DFT results

crystal & space group & functional & remark & result \\
\hline
Y$_{4}$CoGa$_{3}$ & Pmm2 & r2SCAN & - & net magnetic moment per formula unit 1.02 μB \\
Ba$_{3}$Fe$_{2}$TeO$_{9}$ & P6$_{3}$mc & r2SCAN+U & - & total spin moment 0.00 μB/formula unit \\
full-Heusler MnNi$_{2}$Sn & - & PBE & - & total magnetic moment 4.08 μB per formula unit \\
Cs$_{2}$RuBr$_{6}$ & Fm$\bar{3}$m & HSE12s & other calculations of this phase find no net moment & magnetic moment 2.00 μB/formula unit \\